Calculated properties

GGA-PBEsol run on rhombohedral cobalt zinc oxide CoZnO2 [R-3m], initial structure: R-3m finished: DOS near EF (about ±0.2 eV) = 0.625 states/eV per atom, mean carrier speed at the Fermi energy = 1.488 10⁵ m/s, largest on-site spin moment = 2.523 μ_B, relative total energy (P3m1 phase taken as zero) = 66.57 meV per atom
GGA-PBE run on tetragonal tantalum hafnium carbide TaHfC2 [P4/mmm], at the lattice parameters of TaNbC2 finished: DOS near EF (about ±0.2 eV) = 0.257 states/eV per atom, mean carrier speed at the Fermi energy = 8.216 10⁵ m/s
rVV10 run on tetragonal PdSiGe [I-4m2], at the lattice parameters of PdPtGe finished: DOS near EF (about ±0.2 eV) = 0.444 states/eV per atom, mean carrier speed at the Fermi energy = 6.020 10⁵ m/s
RPBE run on Nb [Im-3m] finished: DOS near EF (about ±0.2 eV) = 1.471 states/eV per atom, mean carrier speed at the Fermi energy = 5.758 10⁵ m/s
r²SCAN run on CuAl [P-6m2] finished: DOS near EF (about ±0.2 eV) = 0.209 states/eV per atom, mean carrier speed at the Fermi energy = 8.525 10⁵ m/s
GGA-PBE run on φ-In2Ag, P = 4 GPa finished: DOS near EF (about ±0.2 eV) = 0.391 states/eV per atom
r²SCAN run on tetragonal TiTaAl2 intermetallic [P4/mmm] finished: DOS near EF (about ±0.2 eV) = 0.598 states/eV per atom, direction-averaged Drude plasma frequency = 5.245 eV, ħω_p,ab = 5.276 eV, intraband plasma frequency ωp (E ∥ c) = 5.183 eV, bulk resistivity × MFP, directional mean = 10.39 10⁻¹⁶ Ω m², bulk resistivity × MFP, basal plane = 9.908 10⁻¹⁶ Ω m²
DFT-LDA run on γ-CuTi [P4/nmm], +1% isotropic strain within the (001) plane finished: DOS near EF (about ±0.2 eV) = 0.611 states/eV per atom, mean carrier speed at the Fermi energy = 3.856 10⁵ m/s
r²SCAN run on TiTaMoAl5 [P4/mmm] finished: DOS near EF (about ±0.2 eV) = 0.531 states/eV per atom
AM05 run on hexagonal aluminum boride AlB2 [P6/mmm] finished: DOS near EF (about ±0.2 eV) = 0.123 states/eV per atom, direction-averaged Drude plasma frequency = 9.019 eV, ħω_p,ab = 8.339 eV, intraband plasma frequency ωp (E ∥ c) = 10.24 eV, bulk resistivity × MFP, directional mean = 9.056 10⁻¹⁶ Ω m², bulk resistivity × MFP, basal plane = 10.89 10⁻¹⁶ Ω m²
DFT-LDA run on AlB2-type NbB2 [P6/mmm], under uniaxial strain of -0.5% in the [0001] direction finished: DOS near EF (about ±0.2 eV) = 0.330 states/eV per atom, mean carrier speed at the Fermi energy = 8.315 10⁵ m/s
DFT-LDA run on hcp Cd [P63/mmc], P = 2 GPa finished: DOS near EF (about ±0.2 eV) = 0.251 states/eV per atom